Calculated properties

orthorhombic O3Sr [Aea2] | r2SCAN meta-GGA | elastic tensor component C44 16.9 GPa | elastic tensor component C55 26.1 GPa | elastic tensor component C66 32.6 GPa
triclinic C4H20MnN2O10S2 [P-1] | r2SCAN+U+rVV10 | elastic tensor component C24 -4.1 GPa | elastic tensor component C25 -1.7 GPa | elastic tensor component C26 3.1 GPa | elastic tensor component C34 -9.9 GPa | elastic tensor component C35 -5.0 GPa | elastic tensor component C36 0.3 GPa
monoclinic Mn2O7Si2 [C2/m] | r2SCAN+U (remark: elastically unstable) | elastic tensor component C44 92.7 GPa | elastic tensor component C55 79.8 GPa | elastic tensor component C66 2.2 GPa | elastic tensor component C15 32.8 GPa | elastic tensor component C25 31.3 GPa | elastic tensor component C35 51.5 GPa
tetragonal ordered Mg0.5Zn0.5Au3 [P4/mmm] | r2SCAN meta-GGA | elastic tensor component C11 153 GPa | elastic tensor component C12 124 GPa | elastic tensor component C13 127 GPa | elastic tensor component C33 157 GPa | elastic tensor component C44 31.1 GPa | elastic tensor component C66 25.8 GPa
hexagonal La3Sb5Sc [P63/mcm] | r2SCAN+rVV10 | elastic tensor component C11 115 GPa | elastic tensor component C12 46.2 GPa | elastic tensor component C13 32.2 GPa | elastic tensor component C33 121 GPa | elastic tensor component C44 34.8 GPa
TiV2Ir9 [P4/mmm] | r2SCAN meta-GGA | elastic tensor component C11 549 GPa | elastic tensor component C12 234 GPa | elastic tensor component C13 233 GPa | elastic tensor component C33 547 GPa | elastic tensor component C44 274 GPa | elastic tensor component C66 278 GPa
triclinic I2O15S4 [P1] | r2SCAN+rVV10 | elastic tensor component C24 3.5 GPa | elastic tensor component C25 -7.4 GPa | elastic tensor component C26 -6.8 GPa | elastic tensor component C34 -3.6 GPa | elastic tensor component C35 -5.8 GPa | elastic tensor component C36 1.0 GPa
monoclinic CdPSb [C2] | r2SCAN+rVV10 and r2SCAN | elastic tensor component C11 78.6 GPa | elastic tensor component C12 33.5 GPa | elastic tensor component C13 27.3 GPa | elastic tensor component C22 78.8 GPa | elastic tensor component C23 9.1 GPa | elastic tensor component C33 86.0 GPa
orthorhombic bismuthyl nitrate [Aem2] | r2SCAN+rVV10 and r2SCAN | elastic tensor component C44 15.3 GPa | elastic tensor component C55 24.8 GPa | elastic tensor component C66 25.6 GPa
Cd4ZnSe5 [R3m] | r2SCAN+rVV10 | elastic tensor component C11 80.1 GPa | elastic tensor component C12 43.3 GPa | elastic tensor component C13 40.7 GPa | elastic tensor component C33 92.9 GPa | elastic tensor component C44 13.5 GPa | elastic tensor component C14 -6.5 GPa
La5Ni4 [C2/m] | r2SCAN meta-GGA | elastic tensor component C44 11.3 GPa | elastic tensor component C55 19.1 GPa | elastic tensor component C66 14.3 GPa | elastic tensor component C15 -0.1 GPa | elastic tensor component C25 -0.3 GPa | elastic tensor component C35 -3.8 GPa
tetragonal HfIrPtZn [I-4m2] | r2SCAN meta-GGA | elastic tensor component C11 275 GPa | elastic tensor component C12 179 GPa | elastic tensor component C13 183 GPa | elastic tensor component C33 312 GPa | elastic tensor component C44 105 GPa | elastic tensor component C66 142 GPa
monoclinic niobium oxydibromide [C2] | r2SCAN+rVV10 and r2SCAN | elastic tensor component C44 23.5 GPa | elastic tensor component C55 18.3 GPa | elastic tensor component C66 12.7 GPa | elastic tensor component C15 -3.9 GPa | elastic tensor component C25 -0.8 GPa | elastic tensor component C35 -15.6 GPa
monoclinic As2CuTe [C2/m] | r2SCAN meta-GGA | elastic tensor component C46 -7.5 GPa
Sn3O4 [Pbam] | r2SCAN meta-GGA | elastic tensor component C11 33.2 GPa | elastic tensor component C12 57.2 GPa | elastic tensor component C13 26.8 GPa | elastic tensor component C22 115 GPa | elastic tensor component C23 43.5 GPa | elastic tensor component C33 188 GPa
monoclinic Au4Ca3In2 [C2/m] | r2SCAN meta-GGA | elastic tensor component C11 69.0 GPa | elastic tensor component C12 71.4 GPa | elastic tensor component C13 43.0 GPa | elastic tensor component C22 104 GPa | elastic tensor component C23 55.8 GPa | elastic tensor component C33 79.2 GPa
Ca7CuPt2O12 [C2] | r2SCAN and HSE06 | elastic tensor component C44 46.3 GPa | elastic tensor component C55 65.9 GPa | elastic tensor component C66 62.2 GPa | elastic tensor component C15 27.4 GPa | elastic tensor component C25 -2.7 GPa | elastic tensor component C35 9.2 GPa
orthorhombic ordered In0.2Al0.8Sb [Imm2] | r2SCAN+rVV10 | elastic tensor component C11 100 GPa | elastic tensor component C12 23.1 GPa | elastic tensor component C13 40.8 GPa | elastic tensor component C22 101 GPa | elastic tensor component C23 41.0 GPa | elastic tensor component C33 82.1 GPa
MgZrPt2Al2 [P-3m1] | r2SCAN meta-GGA | elastic tensor component C11 263 GPa | elastic tensor component C12 133 GPa | elastic tensor component C13 91.0 GPa | elastic tensor component C33 176 GPa | elastic tensor component C44 41.9 GPa | elastic tensor component C14 -2.7 GPa
triclinic Al3Ga2Zn [P-1] | r2SCAN meta-GGA | elastic tensor component C45 -0.1 GPa | elastic tensor component C46 1.8 GPa | elastic tensor component C56 0.5 GPa
Mg4GaSn [P4/mmm] | r2SCAN meta-GGA | elastic tensor component C11 81.5 GPa | elastic tensor component C12 22.6 GPa | elastic tensor component C13 30.3 GPa | elastic tensor component C33 77.8 GPa | elastic tensor component C44 31.5 GPa | elastic tensor component C66 24.9 GPa
triclinic C24H14O4 [P-1] | r2SCAN+rVV10 | elastic tensor component C44 5.2 GPa | elastic tensor component C55 6.3 GPa | elastic tensor component C66 9.1 GPa | elastic tensor component C14 -0.8 GPa | elastic tensor component C15 1.4 GPa | elastic tensor component C16 -0.2 GPa
tetragonal Pd2TaZn [P4/mmm] | r2SCAN meta-GGA | elastic tensor component C11 311 GPa | elastic tensor component C12 109 GPa | elastic tensor component C13 156 GPa | elastic tensor component C33 237 GPa | elastic tensor component C44 108 GPa | elastic tensor component C66 47.2 GPa
orthorhombic GaInS2Se [Cmc21] | r2SCAN+rVV10 | elastic tensor component C44 10.4 GPa | elastic tensor component C55 29.5 GPa | elastic tensor component C66 14.3 GPa
LaCu2Ga2 [I4/mmm] | r2SCAN meta-GGA | elastic tensor component C11 166 GPa | elastic tensor component C13 72.7 GPa | elastic tensor component C33 118 GPa | elastic tensor component C66 36.0 GPa
Zr3Al4C6 [R-3m] | r2SCAN meta-GGA | elastic tensor component C11 400 GPa | elastic tensor component C12 123 GPa | elastic tensor component C13 85.8 GPa | elastic tensor component C33 402 GPa | elastic tensor component C44 139 GPa | elastic tensor component C14 -5.5 GPa
monoclinic N3V4Zn3Zr2 [C2/c] | r2SCAN meta-GGA | elastic tensor component C46 -1.7 GPa
trigonal Ir3Mg2Sn [P-3m1] | r2SCAN meta-GGA | elastic tensor component C11 330 GPa | elastic tensor component C12 117 GPa | elastic tensor component C13 106 GPa | elastic tensor component C33 348 GPa | elastic tensor component C44 90.6 GPa | elastic tensor component C14 -18.0 GPa
monoclinic ordered In0.5Ga1.5O3 [Cm] | r2SCAN meta-GGA | elastic tensor component C11 177 GPa | elastic tensor component C12 71.1 GPa | elastic tensor component C13 79.0 GPa | elastic tensor component C22 236 GPa | elastic tensor component C23 50.1 GPa | elastic tensor component C33 194 GPa
rhombohedral Bi2S2Te [R-3m] | r2SCAN+rVV10 | elastic tensor component C11 82.5 GPa | elastic tensor component C12 29.4 GPa | elastic tensor component C13 20.3 GPa | elastic tensor component C33 34.7 GPa | elastic tensor component C44 18.9 GPa | elastic tensor component C14 -9.8 GPa
triclinic Ba3Cr7La7O30Ti3 [P1] | r2SCAN+U | elastic tensor component C11 341 GPa | elastic tensor component C12 118 GPa | elastic tensor component C13 118 GPa | elastic tensor component C22 326 GPa | elastic tensor component C23 101 GPa | elastic tensor component C33 331 GPa
orthorhombic Co2RhS4 [Imma] | r2SCAN meta-GGA | elastic tensor component C44 59.9 GPa | elastic tensor component C55 61.3 GPa | elastic tensor component C66 53.2 GPa